* MgCdTe₂ (P4̄m2): r2SCAN+rVV10 and r2SCAN electron Frohlich coupling 0.470, electron polaron binding 12 meV, electron polaron mass 0.17 m_e, hole Frohlich coupling 0.955, hole polaron binding 24 meV, mean longitudinal polar phonon 25 meV